First-principles data

DFT (r2SCAN) gives HfMoTc2 (space group Fm-3m, No. 225) a work of adhesion on sapphire(0001) (r2SCAN) of 1.45 J/m^2, a γ_int with α-Al₂O₃(0001) (r2SCAN) of 3.24 J/m^2 and a W_adh/(2γ_film) on a sapphire(0001) substrate calculated with r²SCAN of 0.26.